Formula	Symmetry	Method	Result
FeVAsO6	P42nm	r2SCAN+U	mean on site force constant (Fe) 252 N/m; mean on site force constant (V) 347 N/m; mean on site force constant (As) 475 N/m; mean on site force constant (O) 250 N/m
As1 Fe1 O4	Imma	r2SCAN+U	mean on site force constant (Fe) 242 N/m; mean on site force constant (As) 748 N/m; mean on site force constant (O) 267 N/m
Na₃InCl₆ (sodium indium chloride)	P3̄1c	r2SCAN+rVV10	mean on site force constant (Na) 36 N/m; mean on site force constant (In) 173 N/m; mean on site force constant (Cl) 63 N/m
Ag2 O3 Se1	P2₁/c	DFT-r2SCAN	mean on site force constant (Ag) 51 N/m; mean on site force constant (Se) 500 N/m; mean on site force constant (O) 187 N/m
Cs3RhO3	Cmcm	r2SCAN+rVV10	mean on site force constant (Cs) 41 N/m; mean on site force constant (Rh) 459 N/m; mean on site force constant (O) 159 N/m
Ca1 Cu3 Ga2 O12 Ta2	Pn3̄	DFT-r2SCAN	mean on site force constant (Ca) 93 N/m; mean on site force constant (Cu) 205 N/m; mean on site force constant (Ga) 249 N/m; mean on site force constant (Ta) 457 N/m; mean on site force constant (O) 221 N/m
L10 CoPt	P4/mmm	DFT-r2SCAN	mean on site force constant (Co) 118 N/m; mean on site force constant (Pt) 204 N/m
CsBaPS4	Pnma	r2SCAN+rVV10	mean on site force constant (Cs) 29 N/m; mean on site force constant (Ba) 69 N/m; mean on site force constant (P) 381 N/m; mean on site force constant (S) 136 N/m
tetragonal WSi₂	-	DFT-r2SCAN	mean on site force constant (W) 346 N/m; mean on site force constant (Si) 194 N/m
Rb₂KTl₃Cl₆ (rubidium potassium thallium chloride)	C2/m	r2SCAN+rVV10	mean on site force constant (Rb) 37 N/m; mean on site force constant (K) 33 N/m; mean on site force constant (Tl) 26 N/m; mean on site force constant (Cl) 29 N/m